Computed values

With r2SCAN meta-GGA, we obtain for La5CuS8 (I-4) a volume per atom of 23.5 Å³ per atom.
Calculations on La3OSn (Pm-3m) with PBEsol with spin–orbit coupling yield a plasma energy ħω_p of 4.7 eV, a Fermi velocity vF (rms) of 0.49 ×10⁶ m/s, a DOS at EF summed over both spin channels of 0.89 per eV per atom, an electron–phonon coupling constant λ of 0.62, an electron-phonon coupling parameter for transport of 0.62 and a phonon energy at which the cumulative transport electron-phonon coupling reaches half its total of 11 meV.
Calculations on ordered In0.75Ga0.25Se0.25S0.75 (Pm) with DFT (PBEsol) (remark: doubtful: it relaxed to a cell whose proportions differ from the given one's by over 8%) yield a directionally averaged hole effective mass (harmonic mean) of 0.407 m0, a Voigt–Reuss–Hill shear modulus of 21.82 GPa, a Young's modulus (Voigt–Reuss–Hill average) of 53.96 GPa, a Poisson's ratio from the Hill-averaged bulk and shear moduli of 0.236 and a longitudinal sound speed in the polycrystalline material of 3.437 km/s.
With r²SCAN+rVV10 with HSE06 band edges, we obtain for trigonal Te (10-10)/tetragonal Ba2CaWO6 (110) a valence band lineup (Te measured from Ba2CaWO6) of 2.95 eV and a conduction band lineup (Te measured from Ba2CaWO6) of -0.88 eV.
Calculations on Cl2CuK (R-3m) (-1% (0001) biaxial strain) with r2SCAN meta-GGA (remark: without LO-TO splitting) yield a highest Γ-point phonon frequency of 410 cm-1.
Calculations on CaCoF5 (Cm) with r²SCAN+U shifted to the HSE06 gap yield a zero-frequency electronic refractive index of 1.54, a high-frequency dielectric constant of 2.38, a refractive index at 589 nm of 1.57, a birefringence in the long-wavelength limit of 0.075, a Δn(589 nm) of 0.085 and an Abbe number Vd of 31.
Calculations on Mg2Al2Se5 (P-3m1) with HSE06+D3 yield an average electron effective mass of 0.20 m0.
With r²SCAN shifted to the HSE06 gap, we obtain for KYF4 (P31) a zero-frequency electronic refractive index of 1.44, a high-frequency dielectric constant of 2.08, a refractive index at 589 nm of 1.45, a birefringence in the long-wavelength limit of 0.011, a Δn(589 nm) of 0.012 and an Abbe number Vd of 100.
With r²SCAN+rVV10, we obtain for C13H17NO3 (P-1) an incompressibility of 13 GPa.
Calculations on F2RbTl (Amm2) (superlattice with 1/1 periodicity) with r²SCAN+rVV10 yield an average distance from Rb to its 5 nearest neighbors of 2.760 Å.
Calculations on CuIn5Te8 (C2) with MPB, on r²SCAN+rVV10 with the gap of HSE06 yield a shortest anomalous-dispersion wavelength λ_min of a waveguide of 1450 nm.
Calculations on Nb3HfSi2Sn2 (P-6m2) with PET-OMat-S (machine-learned potential) yield an elastic stiffness c44 of 119.4 GPa, a Poisson's ratio from the Hill-averaged bulk and shear moduli of 0.287, a longitudinal sound speed in the polycrystalline material of 5.191 km/s, a transverse sound velocity vt of the polycrystalline aggregate of 2.837 km/s and a Debye temperature from elastic wave velocities of 347.3 K.
Calculations on Ga2IrZn (Cmcm) with r2SCAN meta-GGA yield a per-atom electron population of the occupied Ga(4p) states of 2.4 and an EF-referenced center of mass of the occupied Ga 4p partial DOS of -4.23 eV.
With DFT (PBEsol), we obtain for MgS6Ta2 (C2/m) a frequency of the lowest Γ-point optical mode (negative values denote imaginary frequencies) of 50.31 cm-1, a ⟨ε∞⟩ of 7.030 and a long-wavelength refractive index n∞ averaged over polarisation directions of 2.651.
Calculations on Nb5Ge3B (P63/mcm) with r2SCAN meta-GGA yield a shear modulus μ of 120 GPa, an E of 299 GPa, a transverse contraction ratio of 0.25, a density of 8.33 g cm⁻³, a bulk modulus −V(∂P/∂V) of 199 GPa and an A^U of 0.01.
With r2SCAN meta-GGA, we obtain for BaNa6O4 (P42/nmc) an electron effective mass in the ab plane of 0.42 m0 and a conduction-band effective mass along c of 0.43 m0.
Calculations on recoil-free γ-ray resonance absorption by tin-119 in SbSnTe2Y4 (P2/m) with r²SCAN+rVV10 yield a Sn isomer shift relative to CaSnO3 or SnO2 of 1.85 mm/s, a Sn Mössbauer ΔEQ of -0.09 mm/s, an EFG tensor eigenvalue Vzz for Sn of 1.13 ×10²¹ V/m² and an asymmetry parameter of the electric field gradient at Sn of 0.22.
Calculations on N3Ti2Y (I4/mmm) with r²SCAN+SOC yield a volume per atom of 11.3 Å³ per atom.
Calculations on Cs2HfPm2Te6 (C2/m) with HSE06 hybrid DFT (remark: 4f levels left out) yield a calculated band gap Eg of 1.51 eV.
Calculations on Ga2LaNiRh (P4/nmm) with r2SCAN meta-GGA yield a D(EF) of 0.47 per eV per atom.
Calculations on CsMn3O6 (C2/m) with r²SCAN+U yield a magnetic moment of 0.00 μ_B/atom.
With r2SCAN meta-GGA, we obtain for B19 IrW (Pmma) (+0.75% (100) biaxial strain) a density of states within about 0.2 eV of the Fermi energy of 0.608 states/eV per atom, a Fermi-surface average of vF of 5.857 10⁵ m/s, an E_strained − E_unstrained of 3.619 meV atom⁻¹ and a mean in-plane normal stress in the tension-positive convention of 5.063 GPa.
Calculations on amorphous Se78Si8Te14 with r²SCAN+rVV10 (remark: a learned potential made the glass) yield a vibrational specific heat (harmonic, T = 100 K) of 0.217 J/g·K, a vibrational specific heat (harmonic, T = 150 K) of 0.252 J/g·K, a vibrational specific heat (harmonic, T = 200 K) of 0.271 J/g·K, a vibrational specific heat (harmonic, T = 250 K) of 0.282 J/g·K, a vibrational specific heat (harmonic, T = 300 K) of 0.288 J/g·K and a vibrational specific heat (harmonic, T = 400 K) of 0.295 J/g·K.
With r²SCAN+rVV10, we obtain for BBaS3 (P1) a magnetic moment of 0.00 μ_B/atom.